First-principles data

rhombohedral NaCeS₂ (R-3m, No. 166) | GGA-PBEsol | lowest optical-branch frequency at the BZ center (negative for an imaginary mode): 119.6 cm⁻¹
orthorhombic (H₃O)LiSO₄ (Pna2₁, No. 33), N substitutional on O, site 4a at 0.01 0.3 0.47 | HSE | (0/+) level relative to the valence band maximum: 2.10 eV | (0/+) level's depth below the conduction band minimum: 5.59 eV | (-/0) level relative to the valence band maximum: 2.13 eV | (-/0) level's depth below the conduction band minimum: 5.56 eV
Cu8Al (I4/mmm) | r²SCAN | mean density of states in a window of roughly ±0.2 eV centred on EF: 0.297 states/eV per atom
cotunnite-type calcium hydride | r²SCAN | avg. Bader charge (Ca): 1.48 e | avg. Bader charge (H): -0.74 e
Y4Ti3GeO14 (R-3m) | r²SCAN | bulk modulus divided by modulus of rigidity: 1.81 | longitudinal acoustic velocity: 8.32 km s⁻¹ | shear sound velocity: 4.69 km s⁻¹ | average acoustic velocity: 5.22 km s⁻¹ | Debye temperature (ΘD): 687 K | theoretical minimum κL: 1.9 W m-1 K-1
monoclinic CdZnO₂ (Cm, No. 8) | HSE | theoretical minimum direct band gap: 1.45 eV | theoretical Eg (with SOC): 1.26 eV
monoclinic La₅O₂NS₄ (C2/m, No. 12) | r²SCAN | energy separation ΔE to the next valence band: 0.37 eV
rhombohedral NaBa₃BiO₆ (R-3c, No. 167) | r²SCAN | electron effective mass mn* (density of states): 0.60 m₀ | CB effective density of states at 300 K: 1.2e+19 per cm³ | gap to the next-higher conduction band: 0.47 eV | hole effective mass: 3.1 m₀ | DOS effective mass m*_DOS (holes): 5.6 m₀ | effective density of states for holes at T = 300 K: 3.3e+20 per cm³